DFT results

| formula | symmetry | functional | result |
|---|---|---|---|
| Ta6V2Au | Immm | HSE06 | volume of the unit cell 304.8 Å³; number of formula units Z 2 |
| HfZr4N | C2/c | r2SCAN | volume of the conventional unit cell 478.1 Å³; number of formula units Z 4; volume per atom 19.92 Å³ |
| magnesia (MgO) | Fm-3m | WC | unit cell volume (Z = 4) 75.17 Å³; volume per atom 9.396 Å³ |
| Fe3CoPd2 | P2/m | PET-OMat-S (machine-learned potential) | volume of the conventional unit cell (Z = 1) 78.56 Å³ |
| Sc4Zr5 | I4/mmm | r2SCAN+D3(BJ)-ATM | cell volume V 422.5 Å³; number of atoms in the cell 18 |
| NaLiAg2HfS4 | P-42m | r2SCAN | unit cell volume 223.3 Å³; number of formula units Z 1 |
| Pb2SnTiO6 | Pmm2 | PBE | unit-cell volume (Z = 1) 148.8 Å³; volume per atom 14.88 Å³ |
| ScNiPt6 | Fm-3m | r2SCAN | conventional cell volume (32 atoms) 482.2 Å³ |
| ZnBe2O3 | Cc | r2SCAN | unit cell volume 197.8 Å³; number of atoms in the cell 24; volume per atom 8.240 Å³ |
| cubic Hf3N4 | I-43d | PBE | unit cell volume (Z = 4) 305.5 Å³ |
| Cs12Mg11OsCl36 | P-31m | r2SCAN+rVV10 | unit cell volume 1629 Å³; number of atoms in the cell 60; volume per atom 27.15 Å³ |
| Sr2OTe | P4/nmm | OFR2 | cell volume V 212.1 Å³; number of formula units Z 2 |
| ZrVC2 | P4/mmm | r2SCAN | volume of the conventional unit cell 44.45 Å³; number of formula units Z 1 |
| Sn3Si | R3m | PBE | cell volume V (hexagonal axes, 12 atoms) 386.5 Å³ |
| GeSi2O6 | C2 | PET-OMat-S (machine-learned potential) | unit cell volume 245.5 Å³; number of atoms in the cell 18 |
| Ca3Fe2Ge3O12 | Ia-3d | r2SCAN+U | volume of the unit cell (160 atoms) 1878 Å³ |
| silicon carbide (SiC) | P3m1 | PW91 | unit cell volume (10 atoms) 106.5 Å³ |
| Lu2O2Se | P-3m1 | HSE06 | cell volume (5 atoms) 81.71 Å³ |
| beta-Sn | I41/amd | PET-OMat-S (machine-learned potential) | volume of the conventional unit cell 113.9 Å³; number of atoms in the cell 4 |
| Y3Ni2Ag | P4/mmm | PET-OMat-S (machine-learned potential) | unit cell volume (Z = 1) 125.0 Å³ |
| RhI2Cl | C2/m | r2SCAN+rVV10 | unit-cell volume (Z = 4) 473.4 Å³ |
| K2Rb2SSe | P4mm | PET-OMat-S (machine-learned potential) | unit cell volume (6 atoms) 226.5 Å³ |
| C15H18O3S | P21 | r2SCAN+rVV10 | unit cell volume (Z = 2) 650.5 Å³; volume per atom 8.790 Å³ |
| LiBe2F5 | P21 | r2SCAN+rVV10 | volume of the conventional unit cell (16 atoms) 168.6 Å³ |